DFT results

| Formula | Symmetry | Functional | Result |
|---|---|---|---|
| tetragonal Mn₃Nb₂Sc | P4/mmm, tetragonal | r2SCAN | unscreened Drude plasma energy 3.84 eV; minimum Drude plasma frequency over polarization directions 2.38 eV; lowest plasmon energy ħω_pl 13.79 eV; solar energy absorption of an opaque layer 45 %; VLT (10 nm film) 27 %; spectral extent of optical hyperbolicity 0.00 eV |
| hexagonal Ga₃AuY₃Ge₂ | P6̄2m, hexagonal | r2SCAN | unscreened Drude plasma energy 3.64 eV; minimum Drude plasma frequency over polarization directions 3.18 eV; lowest plasmon energy ħω_pl 14.68 eV; solar energy absorption of an opaque layer 43 %; VLT (10 nm film) 18 %; spectral extent of optical hyperbolicity 0.00 eV |
| VS | P-6m2 | r2SCAN | unscreened Drude plasma energy 3.90 eV; lowest plasmon energy ħω_pl 22.72 eV; solar energy absorption of an opaque layer 47 %; VLT (10 nm film) 21 %; interband ε2 averaged over 800–2500 nm 27 |
| hexagonal GaPt₂Mg₃Y₃ | P6̄2m, hexagonal | r2SCAN | unscreened Drude plasma energy 3.78 eV; minimum Drude plasma frequency over polarization directions 2.53 eV; lowest plasmon energy ħω_pl 13.07 eV; plasmonic quality factor −ε1/ε2 at 633 nm 0.30; solar energy absorption of an opaque layer 38 %; VLT (10 nm film) 25 % |
| hexagonal NiLaAs | P6₃/mmc, hexagonal | r2SCAN | unscreened Drude plasma energy 2.46 eV; minimum Drude plasma frequency over polarization directions 1.66 eV; lowest plasmon energy ħω_pl 14.21 eV; solar energy absorption of an opaque layer 55 %; VLT (10 nm film) 31 %; spectral extent of optical hyperbolicity 0.14 eV |
| LaPdSnGe | Cmcm | r2SCAN | unscreened Drude plasma energy 4.18 eV; minimum Drude plasma frequency over polarization directions 2.58 eV; lowest plasmon energy ħω_pl 12.48 eV; solar energy absorption of an opaque layer 46 %; VLT (10 nm film) 27 %; spectral extent of optical hyperbolicity 0.00 eV |
| cubic ZnCuTiSc | F4̄3m, cubic | r2SCAN | unscreened Drude plasma energy 4.46 eV; lowest plasmon energy ħω_pl 14.00 eV; plasmonic quality factor −ε1/ε2 at 633 nm 0.40; solar energy absorption of an opaque layer 44 %; VLT (10 nm film) 49 %; interband ε2 averaged over 800–2500 nm 30 |
| rhombohedral Zn₂Ag₅Mg₅ | R3̄m, rhombohedral | r2SCAN | unscreened Drude plasma energy 6.83 eV; minimum Drude plasma frequency over polarization directions 5.64 eV; lowest plasmon energy ħω_pl 8.69 eV; plasmonic quality factor −ε1/ε2 at 633 nm 1.1; solar energy absorption of an opaque layer 21 %; VLT (10 nm film) 27 % |
| tetragonal Cu₂Pt₉Ta | P4/mmm, tetragonal | r2SCAN | unscreened Drude plasma energy 4.33 eV; minimum Drude plasma frequency over polarization directions 3.79 eV; plasmonic quality factor −ε1/ε2 at 633 nm 0.21; solar energy absorption of an opaque layer 33 %; VLT (10 nm film) 12 %; spectral extent of optical hyperbolicity 0.00 eV |
| hexagonal CuV₃Ta₂ | P6₃/mmc, hexagonal | r2SCAN | unscreened Drude plasma energy 2.93 eV; minimum Drude plasma frequency over polarization directions 2.88 eV; lowest plasmon energy ħω_pl 19.66 eV; plasmonic quality factor −ε1/ε2 at 633 nm 0.00; solar energy absorption of an opaque layer 37 %; VLT (10 nm film) 17 % |
| cubic Sn₁₂Pt₄La | Im3̄, cubic | r2SCAN | unscreened Drude plasma energy 3.36 eV; lowest plasmon energy ħω_pl 14.29 eV; solar energy absorption of an opaque layer 37 %; VLT (10 nm film) 16 %; interband ε2 averaged over 800–2500 nm 49 |
| tetragonal PaPdBa₂O₆ | P4/mmm, tetragonal | r2SCAN | unscreened Drude plasma energy 3.08 eV; minimum Drude plasma frequency over polarization directions 0.61 eV; lowest plasmon energy ħω_pl 2.12 eV; interband transition threshold 0.49 eV; width of the transparent window on the high-energy side of the plasmon 1.88 eV; solar energy absorption of an opaque layer 64 % |